{"compound": "YPdSn", "space_group": "P-62m", "method": "PBEsol + SOC", "ħΩ_p [eV]": 2.9, "Fermi velocity vF (rms) [×10⁶ m/s]": 0.43, "density of states at the Fermi level for both spins [per eV per atom]": 0.36, "λe-ph": 0.21, "transport electron-phonon coupling constant": 0.24, "phonon energy at which the cumulative transport electron-phonon coupling reaches half its total [meV]": 12}
{"compound": "LaY5In6", "space_group": "Immm", "method": "DFT (r2SCAN)", "ωp (E ∥ a) [eV]": 3.6, "plasma frequency along the b axis [eV]": 3.1, "c-axis plasma frequency [eV]": 3.3}
{"compound": "DyPd2Si2", "space_group": "I4/mmm", "method": "DFT (r2SCAN)", "ħΩ_p [eV]": 5.6, "Fermi velocity vF (rms) [×10⁶ m/s]": 0.70, "density of states at the Fermi level for both spins [per eV per atom]": 0.41, "λe-ph": 0.39, "transport electron-phonon coupling constant": 0.41, "phonon energy at which the cumulative transport electron-phonon coupling reaches half its total [meV]": 13}
{"compound": "YCu4Al", "space_group": "Cmmm", "method": "DFT (r2SCAN)", "ωp (E ∥ a) [eV]": 5.3, "plasma frequency along the b axis [eV]": 6.3, "c-axis plasma frequency [eV]": 6.5}